[PBEsol] orthorhombic TaGe2 (tantalum germanide) in No. 70: cell volume V = 381.9 Å³, number of atoms in the cell = 24
[r2SCAN] tetragonal Mn2AuCuN (manganese gold copper nitride) in No. 123: cell volume V = 64.25 Å³, number of formula units Z = 1
[r2SCAN] Pd8PtAu3 in P-1: cell volume V (12 atoms) = 187.1 Å³
[r2SCAN] monoclinic MgGa2GeN4 in No. 7: cell volume V = 184.5 Å³, number of formula units Z = 2
[HSE06] MgTiF6 in Fm-3m: cell volume V (Z = 4) = 455.6 Å³, volume per atom = 14.24 Å³
[rVV10] Ni3Sn-type UPt3 (remark: doubtful): cell volume V (8 atoms) = 149.1 Å³
[r2SCAN] tetragonal Sc2O (scandium oxide) in No. 141: cell volume V (Z = 4) = 186.1 Å³, volume per atom = 15.51 Å³
[HSE06] orthorhombic Y2AgO2 (yttrium silver oxide) in No. 69: cell volume V (20 atoms) = 366.6 Å³, volume per atom = 18.33 Å³
[r²SCAN+U] triclinic CuMnF5 (copper manganese fluoride) in No. 2: cell volume V (Z = 1) = 88.90 Å³, volume per atom = 12.70 Å³
[SevenNet-0 (machine-learned potential)] monoclinic ZnSnO3 (zinc tin oxide) in No. 12: cell volume V (Z = 4) = 254.9 Å³
[r2SCAN] post-perovskite NaIrO3: cell volume V = 223.0 Å³, number of formula units Z = 4
[r2SCAN] LaFeNi8Ga4 in I4/mcm: cell volume V = 748.2 Å³, number of formula units Z = 4